First-principles data

Calculations on brucite magnesium dihydroxide with HSE06+D3 yield a net magnetic moment of 0.00 μB/formula unit.

Calculations on Mn3Ni3SbP2 [P-6, #174] with DFT-PBEsol (remark: another spin order may be lower) yield a net magnetic moment of 7.18 μB/formula unit.

Calculations on Zr3SnO8 [P-43m, #215] with DFT-r2SCAN yield a net magnetic moment of 0.00 μB/formula unit.

Calculations on potassium tetracyanothallate(III) [Cmmm, #65] with DFT-r2SCAN yield a net magnetic moment of 0.00 μB/formula unit.

Calculations on Mg2Mn2S3Se [C2/m] with DFT (LDA) yield a net magnetic moment of 0.00 μB/formula unit.

With DFT-r2SCAN, we obtain for Sr2Tl3Bi3 [Fmmm, #69] a net magnetic moment of 0.00 μB/formula unit.

Calculations on Mg4NiO5 [P-3m1, #164] with r2SCAN+U yield a net magnetic moment of 0.00 μB/formula unit.

With DFT-r2SCAN, we obtain for KBa2Bi3O9 [P-3m1, #164] a net magnetic moment of 0.00 μB/formula unit.